Simulation summary

[r2SCAN meta-GGA] Pt2SeS (space group P-4m2): volume of the unit cell (4 atoms) = 80.44 Å³, volume per atom = 20.11 Å³
[r2SCAN meta-GGA] Be₂SnSiAs₄ (space group I4̄): volume of the unit cell = 329.4 Å³, number of formula units Z = 2
[r2SCAN+rVV10] Cs₂AgAlF₆ (cesium silver aluminum fluoride) (space group R3̄m): volume of the unit cell (hexagonal axes) = 1016 Å³, number of formula units Z = 6
[r2SCAN meta-GGA] intermetallic PdAuAl₂ (space group Pmn2₁): volume of the unit cell (8 atoms) = 129.7 Å³
[r2SCAN+rVV10] intermetallic CaZn₂Al₂ (space group I4/mmm): volume of the unit cell = 188.2 Å³, number of atoms in the cell = 10
[r2SCAN+rVV10] CuGaP (copper gallium phosphide) (space group Pmm2): volume of the unit cell (Z = 26) = 1324 Å³
[r2SCAN+rVV10] MgMnFeS₃ (magnesium manganese iron sulfide) (space group P4/nmm): volume of the unit cell (Z = 2) = 225.2 Å³
[r2SCAN meta-GGA] intermetallic Zr₅In₄ (space group P6₃/mcm): volume of the unit cell (Z = 2) = 403.0 Å³
[DFT-LDA] LiBSe₂ (space group P3m1): volume of the unit cell = 68.77 Å³, number of formula units Z = 1
[r2SCAN+rVV10] C12H16O4 (space group P-1): volume of the unit cell (Z = 1) = 268.2 Å³
[r2SCAN+SOC] HfZrCTe (space group P6₃mc): volume of the unit cell (Z = 2) = 143.0 Å³, volume per atom = 17.88 Å³
[DFT (PBEsol)] InAlPAs (space group Pmm2): volume of the unit cell = 288.2 Å³, number of formula units Z = 3, volume per atom = 24.02 Å³
[rev-vdW-DF2] TaNb₂MoS₈ (tantalum niobium molybdenum sulfide) (space group Pmm2): volume of the unit cell = 228.1 Å³, number of atoms in the cell = 12, volume per atom = 19.01 Å³
[HSEsol] Ba₂V₄Te₃O₁₈ (space group C2/c): volume of the unit cell = 1604 Å³, number of atoms in the cell = 108
[DFT (PBEsol)] CsReN₂F₂ (space group C2/c): volume of the unit cell = 446.8 Å³, number of atoms in the cell = 24
[SevenNet-0+D3(BJ) (machine-learned potential)] SiWO₅ (space group I4mm): volume of the unit cell = 210.8 Å³, number of formula units Z = 2
[PET-OMAD-S (machine-learned potential)] cubic Ti₂C: volume of the unit cell = 625.0 Å³, number of atoms in the cell = 48
[r2SCAN+SOC] intermetallic Y₂ZrScSn₄ (space group Cm): volume of the unit cell = 406.4 Å³, number of formula units Z = 2
[r2SCAN meta-GGA] intermetallic TaCoPtAl (space group Pmma): volume of the unit cell = 114.3 Å³, number of formula units Z = 2
[PET-OMat-S (machine-learned potential)] In2Ga2AlN5 (space group C2): volume of the unit cell = 261.4 Å³, number of atoms in the cell = 20
[PET-OMAD-S (machine-learned potential)] ZrTaSi (zirconium tantalum silicide) (space group P4/nmm): volume of the unit cell (6 atoms) = 106.9 Å³
[r2SCAN meta-GGA] intermetallic VCuBe₄ (space group F4̄3m): volume of the unit cell = 231.8 Å³, number of formula units Z = 4, volume per atom = 9.660 Å³
[rVV10] Ge2SbAlTe5 (space group P3m1): volume of the unit cell (18 atoms) = 546.7 Å³
[DFT (PBE)] La₁₀Ge₃Si₃ (space group P6̄2m): volume of the unit cell = 483.8 Å³, number of formula units Z = 1